Computed values

| crystal | space group | theory | remark | result |
|---|---|---|---|---|
| trigonal Cd1 Cl2 | #156 | HSE06+D3(BJ) | - | volume of the unit cell (Z = 3) 218.7 Å³ |
| rhombohedral O6 Te1 Y2 | #148 | MACE-MPA-0 (machine-learned potential) | - | volume of the unit cell (hexagonal axes, Z = 3) 476.9 Å³ |
| trigonal Cd1 Mg2 S4 Zn1 | #156 | r²SCAN | - | volume of the unit cell 180.0 Å³; number of formula units Z 1 |
| monoclinic Pb1 Se3 Te1 Zn3 | #6 | MACE-MPA-0 (machine-learned potential) | - | volume of the unit cell (Z = 1) 227.0 Å³; volume per atom 28.37 Å³ |
| Sr3LaSi8 | R32 | r²SCAN | - | volume of the unit cell (hexagonal axes) 832.4 Å³; number of atoms in the cell 36 |
| monoclinic Sc4 Se1 Si2 Te1 | #10 | r²SCAN | - | volume of the unit cell 175.5 Å³; number of atoms in the cell 8 |
| tetragonal Au2 Co1 S4 Sn1 | #121 | r²SCAN+rVV10 | - | volume of the unit cell 338.4 Å³; number of atoms in the cell 16 |
| orthorhombic Rh1 Sn1 | #62 | PBEsol | - | volume of the unit cell (8 atoms) 146.6 Å³ |
| cubic Cd1 Cs2 F6 Li1 | #225 | MS0 | - | volume of the unit cell 665.2 Å³; number of atoms in the cell 40 |
| Co4Pt5Ni4 | I4/m | EAM (force field) | - | volume of the unit cell 320.1 Å³; number of formula units Z 2; volume per atom 12.31 Å³ |
| monoclinic Al1 Bi2 Ga1 O6 | #8 | r²SCAN+rVV10 | - | volume of the unit cell 245.6 Å³; number of formula units Z 2; volume per atom 12.28 Å³ |
| tetragonal P1 Ta1 | #109 | PBE | - | volume of the unit cell (Z = 4) 127.4 Å³ |
| tetragonal Hf5 In1 | #123 | PET-OMat-S (machine-learned potential) | - | volume of the unit cell 134.6 Å³; number of formula units Z 1 |
| monoclinic As1 Ge2 P3 Zn2 | #5 | HSE06 | - | volume of the unit cell 331.1 Å³; number of formula units Z 2 |
| tetragonal Ga2 Li1 Rh4 Zn1 | #123 | r²SCAN | - | volume of the unit cell (8 atoms) 105.2 Å³; volume per atom 13.15 Å³ |
| triclinic Hf2 S5 Sn2 Te3 | #1 | rVV10 | doubtful: it relaxed to a cell whose proportions differ from the given one's by over 8% | volume of the unit cell 332.8 Å³; number of formula units Z 1 |
| Zr2NbN3 | P-3m1 | PET-OMat-S (machine-learned potential) | - | volume of the unit cell 70.47 Å³; number of formula units Z 1; volume per atom 11.75 Å³ |
| hexagonal Al3 Cu2 Lu1 | #191 | PET-OMat-S (machine-learned potential) | - | volume of the unit cell 98.13 Å³; number of atoms in the cell 6; volume per atom 16.35 Å³ |
| trigonal Ga2 La1 Pt2 Y1 | #164 | r²SCAN | - | volume of the unit cell (Z = 1) 127.4 Å³ |
| Ir8Ag | I4/mmm | optPBE-vdW | - | volume of the unit cell (18 atoms) 278.4 Å³ |
| trigonal Ga3 In1 S1 Te3 | #156 | rVV10 | - | volume of the unit cell 245.3 Å³; number of atoms in the cell 8; volume per atom 30.66 Å³ |
| rhombohedral Al1 Ga2 N4 Y1 | #160 | PBE | - | volume of the unit cell (hexagonal axes) 256.1 Å³; number of atoms in the cell 24 |
| rhombohedral Cr1 F6 Mn1 | #148 | r²SCAN | - | volume of the unit cell (hexagonal axes) 284.9 Å³; number of atoms in the cell 24 |
| orthorhombic Ag2 Ba1 Hf1 Se4 | #23 | PET-OMAD-S (machine-learned potential) | - | volume of the unit cell (Z = 2) 431.2 Å³ |
| FeNi2O4 | Fd-3m | MACE-MPA-0 (machine-learned potential) | - | volume of the unit cell 587.0 Å³; number of atoms in the cell 56 |
| monoclinic F1 La1 Mo2 O7 | #13 | r²SCAN | - | volume of the unit cell (22 atoms) 362.1 Å³ |
| BaAg2SiS4 | I-42m | r²SCAN | - | volume of the unit cell (Z = 2) 369.1 Å³ |
| tetragonal Co1 Fe1 K1 S2 | #119 | r²SCAN | - | volume of the unit cell 186.8 Å³; number of atoms in the cell 10; volume per atom 18.68 Å³ |
| tetragonal Cd2 Fe1 Ti2 | #139 | r²SCAN | - | volume of the unit cell 171.6 Å³; number of atoms in the cell 10 |
| rhombohedral In1 O6 Ta1 Zn2 | #146 | r²SCAN | - | volume of the unit cell (hexagonal axes) 341.7 Å³; number of formula units Z 3 |
| rhombohedral Hg1 Mg3 S4 | #160 | PET-OMat-S (machine-learned potential) | - | volume of the unit cell (hexagonal axes) 576.7 Å³; number of formula units Z 3; volume per atom 24.03 Å³ |
| trigonal Al1 N6 Sc2 Y3 | #156 | r²SCAN | - | volume of the unit cell 149.8 Å³; number of formula units Z 1 |